Calculated properties

According to BLYP, Hf2Ti2CN3 in P4mm has a cell volume of 90.85 Å³ and a number of atoms in the cell of 8.
According to r²SCAN, Sn3Ge3N8 in No. 5 has a cell volume of 365.2 Å³ and a number of formula units Z of 2.
At the PET-OMAD-S (machine-learned potential) level, Pb4SnSe3Te2 in No. 8 shows a conventional cell volume of 598.2 Å³ and a number of atoms in the cell of 20.
At the GGA-PBEsol level, TiVInC in P63mc shows a unit cell volume of 110.3 Å³ and a number of atoms in the cell of 8.
According to r²SCAN, CrAl3 in No. 221 has a volume of the conventional unit cell of 59.00 Å³ and a number of atoms in the cell of 4.
According to r²SCAN, Tm3Al5O12 garnet has a unit cell volume of 1683 Å³ and a number of formula units Z of 8.
At the GGA-PBEsol level, PdNiSi2 in Pmm2 shows a unit cell volume (12 atoms) of 152.4 Å³.
At the r²SCAN level, BaRuOsO6 in P2/m shows a volume of the conventional unit cell (Z = 2) of 272.3 Å³.
According to HSE, ordered Si2.5Ge1.5C in No. 160 has a conventional cell volume (hexagonal axes, 30 atoms) of 496.5 Å³.
According to SevenNet-0 (machine-learned potential), Sr2TiTaO6 in No. 123 has a unit cell volume of 129.4 Å³ and a number of atoms in the cell of 10.
According to CAM-B3LYP, PbSn3Se4 in No. 65 has a volume of the unit cell of 466.8 Å³, a number of formula units Z of 2 and a volume per atom of 29.17 Å³.
At the r2SCAN+rVV10 level, Ca3Bi2Te6 in No. 166 shows a unit cell volume (hexagonal axes, 33 atoms) of 1105 Å³ and a volume per atom of 33.49 Å³.
According to r²SCAN, Zr5Al3C in No. 193 has a unit cell volume of 337.3 Å³ and a number of formula units Z of 2.
According to MACE-MPA-0 (machine-learned potential), SnGePb6 in No. 38 (remark: doubtful: it relaxed to a cell whose proportions differ from the given one's by over 8%) has a unit-cell volume of 515.3 Å³ and a number of formula units Z of 2.
According to MACE-MPA-0 (machine-learned potential), Ti4CO5 in No. 12 has a conventional cell volume (Z = 2) of 220.4 Å³.
According to r2SCAN+rVV10, Ti(TeO3)2 in P21/c has a unit-cell volume (18 atoms) of 293.0 Å³.